{"formula": "NbMoBr6Cl4", "sg": "P1", "xc": "r2SCAN+U+rVV10", "site-projected magnetic moment of Mo [μ_B]": 0.78}
{"formula": "SnGeSi", "sg": "C2/m", "case": "-1.6% (100) biaxial strain", "xc": "HSE06 hybrid DFT", "calculated band gap Eg [eV]": 0.4}
{"formula": "GaN (gallium nitride)", "case": "F-vacancy pair (F_i–Va_Ga)", "xc": "HSE06 hybrid DFT", "remark": "v_Ga–F_i(0) can rearrange into a lower defect; v_Ga–F_i can rearrange into a lower defect", "trap level Et − Ev (+/0) [eV]": 1.10, "trap depth Ec − Et (+/0) [eV]": 2.09, "trap level Et − Ev (0/−) [eV]": 1.58, "trap depth Ec − Et (0/−) [eV]": 1.62}
{"formula": "Ba2LaS3", "sg": "P-3m1", "case": "on the lattice of Ca2LaS3", "xc": "DFT (PBEsol)", "remark": "without LO-TO splitting", "ω_max(Γ) [cm^-1]": 313}
{"formula": "La3YIn2Se3S3", "sg": "Cm", "xc": "DFT (PBEsol)", "wavenumber of the lowest-lying optical phonon at the Brillouin zone centre (negative if imaginary) [cm^-1]": 35.87}
{"formula": "Y3Rh5Ga2", "sg": "P4/mbm", "xc": "r2SCAN meta-GGA", "n(Y 4d) per atom summed over filled states": 1.9, "band center ε_4d − EF of occupied Y states [eV]": -2.32, "n(Rh 4d) per atom summed over filled states": 8.4, "band center ε_4d − EF of occupied Rh states [eV]": -2.32, "n(Ga 4s) per atom summed over filled states": 1.1, "band center ε_4s − EF of occupied Ga states [eV]": -7.40}
{"formula": "Rb3ZnH5", "sg": "I4/mcm", "xc": "HSE06 hybrid DFT", "calculated minimum direct band gap [eV]": 4.39, "calculated E_gap with SO coupling [eV]": 4.32}
{"formula": "Na3InO3", "sg": "P-1", "xc": "r2SCAN meta-GGA", "ΔEf [eV/atom]": -1.6}
{"formula": "IrSe2 (iridium diselenide)", "sg": "C2/m", "xc": "r2SCAN meta-GGA", "total DOS at the Fermi energy calculated with SOC [per eV per atom]": 0.23}
{"formula": "Ba2CoCuN", "sg": "P4/mmm", "xc": "r2SCAN meta-GGA", "free-carrier plasma energy without interband screening [eV]": 3.24, "smallest principal value of unscreened ħω_p [eV]": 2.83, "total solar absorptance of an opaque surface [%]": 55, "fraction of daylight transmitted by a 10-nm-thick film [%]": 34, "width of the photon-energy range with hyperbolic dispersion [eV]": 0.07, "⟨ε2^inter⟩ (800–2500 nm)": 14}
{"formula": "BaCaMgAsP", "sg": "Cmc21", "case": "substitutional C on the As site", "xc": "r2SCAN+rVV10 with HSE06 band edges", "ZPL energy for hole capture by the -1 charge state [eV]": 0.82, "lattice relaxation energy for hole capture by the -1 charge state [eV]": 0.34, "mean phonon energy of the q → q + 1 hole-capture transition with q = -1 [meV]": 28, "lower bound on the Huang–Rhys factor S for hole capture in charge state -1": 12.0, "classical hole capture barrier (q = -1) [eV]": 0.17, "PL peak position for radiative hole capture by the -1 charge state [eV]": 0.48}
{"formula": "Zr3NiIrPdAl3", "sg": "P-6", "xc": "r2SCAN meta-GGA", "ratio of absorption cross-section to particle volume for a small sphere suspended in water at wavelengths of 400 to 700 nm [μm²/μm³]": 13, "ratio of absorption cross-section to particle volume for a small sphere suspended in water at wavelengths of 700 to 1350 nm [μm²/μm³]": 3.9}
{"formula": "Y5AgSe8", "sg": "F-43m", "xc": "r2SCAN+rVV10", "shear modulus [GPa]": 13.9, "modulus of elasticity [GPa]": 38.5, "Poisson's ratio": 0.39, "density [g/cm³]": 4.84, "bulk modulus (K) [GPa]": 57.6, "universal anisotropic index": 0.97}
{"formula": "Li2PaSnCl8", "sg": "P-1", "xc": "r2SCAN+rVV10", "calculated band gap Eg [eV]": 1.2}
{"formula": "a-ZrO2–HfO2–SiO2 (55 mol% ZrO2, 26 mol% HfO2, 19 mol% SiO2)", "xc": "r2SCAN with HSE06's shift", "remark": "a learned potential made the glass", "calculated Tauc band gap [eV]": 5.275, "optical constant n at 633 nm": 2.029}
{"formula": "ZrTiN", "sg": "C2/m", "xc": "r2SCAN meta-GGA", "n(Zr 4d) per atom summed over filled states": 2.8, "band center ε_4d − EF of occupied Zr states [eV]": -2.06, "n(Ti 3d) per atom summed over filled states": 2.6, "band center ε_3d − EF of occupied Ti states [eV]": -1.96, "n(N 2p) per atom summed over filled states": 4.1, "band center ε_2p − EF of occupied N states [eV]": -5.11}
{"formula": "RbGaH2", "sg": "Pnma", "xc": "r2SCAN shifted to the HSE06 gap", "refractive index in the long-wavelength limit": 2.17, "electronic contribution to the dielectric constant": 4.73, "real refractive index (589 nm)": 2.83, "long-wavelength birefringence": 0.670, "birefringence at 589 nm": 1.967, "direct optical absorption onset E_onset at 1 μm⁻¹ [eV]": 2.20}
{"formula": "BaFeO2H", "sg": "P4/mmm", "case": "↑↑↓ spin order", "xc": "r2SCAN meta-GGA", "density of states within about 0.4 eV of the Fermi energy [states/eV per atom]": 0.276, "spin polarization around the Fermi energy [%]": -15.50, "maximum site-projected spin moment [μ_B]": 3.655}
{"formula": "Sr5La6Nb4O24", "sg": "C2/c", "xc": "r2SCAN meta-GGA", "volume per atom [Å^3/atom]": 14}
{"formula": "MoN on β-Ga2O3(001)", "xc": "r2SCAN with HSE06 band edges", "remark": "this method failed its lab check", "n-type SBH [eV]": 0.46, "p-type SBH [eV]": 3.72}
{"formula": "BaSrCuO2Se", "sg": "I4/mmm", "xc": "DFT-LDA", "remark": "doubtful: it includes the strain energy of another functional's geometry", "excess enthalpy over a mechanical mixture of P4/mmm Ba2CuO2Se and P4/mmm Sr2CuO2Se [meV per atom]": 16.09}
{"formula": "Sc5PS5", "sg": "C2/m", "xc": "r2SCAN meta-GGA", "shear modulus [GPa]": 61.4, "modulus of elasticity [GPa]": 150, "Poisson's ratio": 0.22, "density [g/cm³]": 3.25, "bulk modulus (K) [GPa]": 88.8, "universal anisotropic index": 0.41}
{"formula": "Nb2Fe3Ga", "sg": "P63/mmc", "xc": "r2SCAN meta-GGA", "density [g/cm³]": 8.43, "E_hull (compound itself excluded from the hull) [meV per atom]": 7, "energy of cohesion [eV/atom]": 5.14, "DOS at the Fermi level [per eV per atom]": 0.98}
{"formula": "C15H20BrNO3", "sg": "P21", "xc": "r2SCAN+rVV10", "electric field gradient Vzz at N [×10²¹ V/m²]": -8.86, "η of the EFG at N": 0.05, "unsigned quadrupole coupling constant (QCC) of N [MHz]": 4.38, "max. NQR freq. (N) [MHz]": 3.34, "electric field gradient Vzz at Br [×10²¹ V/m²]": 73.7, "η of the EFG at Br": 0.13}
{"formula": "Ni2InGa5", "sg": "Immm", "xc": "r2SCAN meta-GGA", "(ρλ)_max (worst transport axis) [×10⁻¹⁶ Ω m²]": 22.1}
{"formula": "CaCuMg14O16", "sg": "Pmmm", "case": "evaluated at temperature T = 600 K", "xc": "r2SCAN meta-GGA", "median mean free path of heat carriers [nm]": 82, "median velocity of the phonons responsible for heat conduction [km s⁻¹]": 5.7, "median τph (heat carriers) [ps]": 15}
{"formula": "Ge5Si3", "sg": "R3m", "case": "+1.2% strain applied along the [11-20] axis", "xc": "HSE06 hybrid DFT", "calculated band gap Eg [eV]": 1.0}
{"formula": "LuAgSn", "sg": "P63mc", "xc": "r2SCAN meta-GGA", "free-carrier plasma energy without interband screening [eV]": 2.23, "smallest principal value of unscreened ħω_p [eV]": 1.55, "position of the lowest plasmon resonance [eV]": 13.29, "total solar absorptance of an opaque surface [%]": 50, "fraction of daylight transmitted by a 10-nm-thick film [%]": 16, "width of the photon-energy range with hyperbolic dispersion [eV]": 0.00}
{"formula": "TiMnFeGe(111) surface", "sg": "F-43m", "case": "outermost layer Ti, subsurface Fe and, on the other side, outermost layer Mn, subsurface Ge", "xc": "r2SCAN meta-GGA", "mean surface energy γ [J m-2]": 1.71, "isotropic part of the mean tensile surface stress [N/m]": 2.3}
{"formula": "ZrCuSn", "sg": "P63/mmc", "xc": "r2SCAN meta-GGA", "real part of the dielectric function at 633 nm": 4.9, "optical dielectric constant (imaginary part, 633 nm)": 18}
{"formula": "PtCu9Au2", "sg": "P4/mmm", "xc": "r2SCAN meta-GGA", "n(Pt 5d) per atom summed over filled states": 9.3, "band center ε_5d − EF of occupied Pt states [eV]": -3.33, "n(Cu 3d) per atom summed over filled states": 9.8, "band center ε_3d − EF of occupied Cu states [eV]": -2.68, "n(Au 5d) per atom summed over filled states": 9.7, "band center ε_5d − EF of occupied Au states [eV]": -5.25}
{"formula": "Cs3Tl2PuO6", "sg": "C2/m", "xc": "r2SCAN+U", "magnitude of ms(Pu) with SOC [μ_B]": 1.13}